First-principles data

Formula, Space group, Theory, Remark, Mixing energy relative to Pd3Cd and Pd3Al in the Pm-3m structure [meV per atom]
Pd12Al3Cd, Im-3m, GGA-PBEsol, doubtful: the cell and its end members may not have kept one structure, 5.587